Simulation summary

At the r2SCAN+rVV10 level, pentamolybdenum trisilicide (101)/lanthanum monosulfide (100) shows an ideal work of separation (W_sep) of 1.94 J/m^2, a shortest interatomic distance across the interface of 2.50 Å and a work function of Mo₅Si₃ minus that of LaS of 2.64 eV.

According to r2SCAN+rVV10, AlGaN₂(100) [wurtzite (11-20)]/beryllium aluminate (101) has an ideal work of separation (W_sep) of 1.73 J/m^2, a shortest interatomic distance across the interface of 1.61 Å and an interface dipole of 1.04 eV.

According to r2SCAN+rVV10, Bi₂Al₄O₉(001)/distrontium silicide (001) has an ideal work of separation (W_sep) of 0.97 J/m^2, a shortest interatomic distance across the interface of 2.36 Å and an interface dipole of 0.22 eV.

At the r2SCAN+rVV10 level, CuBS₂(101)/tristrontium silicate (110) shows an ideal work of separation (W_sep) of 0.971 J/m^2, a shortest interatomic distance across the interface of 1.30 Å and an interface dipole of 2.08 eV.

According to r2SCAN+rVV10, TiN(001) on S-ended Ti2SC(0001) (211 MAX structure) has a separation work of 1.73 J/m^2, an adhesion work (no more than twice the surface energy of the metal) of 1.73 J/m^2, a wetting angle of 91.6 ° and an interfacial separation of 2.51 Å.

According to r2SCAN+rVV10, dysprosium(0001)/silicon diselenide (010) (remark: this method failed a lab check: work of separation) has an ideal work of separation (W_sep) of 2.15 J/m^2.

According to r2SCAN+rVV10, P-6m2 MoC(11-20) on C2/c Nb2O5(100) (remark: this method failed a lab check: work of separation) has an ideal work of separation (W_sep) of 2.11 J/m^2.

According to r2SCAN+rVV10, barium fluoride (111)/SrMg₂As₂(0001) has an ideal work of separation (W_sep) of 1.23 J/m^2, a shortest interatomic distance across the interface of 1.98 Å and an interface dipole of -1.49 eV.

At the r2SCAN+rVV10 level, tantalum diboride (0001)/zinc germanium arsenide (110) (remark: this method failed a lab check: work of separation) shows an ideal work of separation (W_sep) of 3.10 J/m^2.

According to r2SCAN+rVV10, P63/mmc Ti2AlN(0001) on P4/mmm BaNb7O9(001) has an ideal work of separation (W_sep) of 2.36 J/m^2, a shortest interatomic distance across the interface of 2.06 Å and a work function of Ti₂AlN minus that of BaNb₇O₉ of 1.87 eV.

At the r2SCAN+rVV10 level, the tantalum(110)/titanium disilicide (010) (C49 structure) interface (remark: this method failed its lab check) shows a separation work of 4.28 J/m^2, an adhesion work (no more than twice the surface energy of the metal) of 4.28 J/m^2 and a wetting angle of 60 °.

According to r2SCAN+rVV10, molybdenum disilicide (101)/Ba₃W₂O₉(112̄0) (remark: this method failed a lab check: work of separation) has an ideal work of separation (W_sep) of 0.67 J/m^2.

At the r2SCAN+rVV10 level, sodium sulfide (111)/manganese titanate (0001) shows an ideal work of separation (W_sep) of 1.02 J/m^2, a shortest interatomic distance across the interface of 2.19 Å and an interface dipole of -1.40 eV.

At the r2SCAN+rVV10 level, iron diselenide (101)/Cu₂ZnGeTe₄(100), coincidence cell 2 shows an ideal work of separation (W_sep) of 0.524 J/m^2, a shortest interatomic distance across the interface of 2.50 Å and an interface dipole of 0.424 eV.

According to r2SCAN+rVV10, the gold(111)/nickel monosilicide (111) (MnP structure) interface has a separation work of 2.33 J/m^2, an adhesion work (no more than twice the surface energy of the metal) of 2.33 J/m^2 and an interfacial separation of 1.83 Å.

At the r2SCAN+rVV10 level, cubic hafnium oxide (110)/sodium telluride (110) shows an ideal work of separation (W_sep) of 1.09 J/m^2, a shortest interatomic distance across the interface of 2.27 Å and an interface dipole of -0.23 eV.

At the r2SCAN+rVV10 level, VIr₃(100)/iron diarsenide (101) (remark: this method failed a lab check: work of separation) shows an ideal work of separation (W_sep) of 4.29 J/m^2.

According to r2SCAN+rVV10, nickel(111)/ruthenium diphosphide (010) (remark: this method failed a lab check: work of separation) has an ideal work of separation (W_sep) of 3.30 J/m^2.

At the r2SCAN+rVV10 level, rubidium sulfide (110)/thallium chloride (110) shows an ideal work of separation (W_sep) of 0.703 J/m^2, a shortest interatomic distance across the interface of 2.84 Å and an interface dipole of -1.55 eV.

According to r2SCAN+rVV10, cubic tantalum nitride (100)/Nb₃B₂(110) has an ideal work of separation (W_sep) of 3.39 J/m^2, a shortest interatomic distance across the interface of 2.14 Å and a work function of TaN minus that of Nb₃B₂ of -1.71 eV.

At the r2SCAN+rVV10 level, calcium metaantimonate (112̄0)/magnesium tungstate (010) shows an ideal work of separation (W_sep) of 1.28 J/m^2, a shortest interatomic distance across the interface of 1.95 Å and an interface dipole of 0.766 eV.

At the r2SCAN+rVV10 level, sodium iodide (100)/Ca₄Sb₂O(001) shows an ideal work of separation (W_sep) of 0.668 J/m^2, a shortest interatomic distance across the interface of 3.14 Å and an interface dipole of -0.113 eV.

At the r2SCAN+rVV10 level, tin tungstate (010)/sodium azide (011̄2) shows an ideal work of separation (W_sep) of 0.20 J/m^2, a shortest interatomic distance across the interface of 3.13 Å and an interface dipole of 0.44 eV.

According to r2SCAN+rVV10, aluminum phosphide (110)/calcium sulfate (001) has an ideal work of separation (W_sep) of 0.233 J/m^2, a shortest interatomic distance across the interface of 1.95 Å and an interface dipole of 1.32 eV.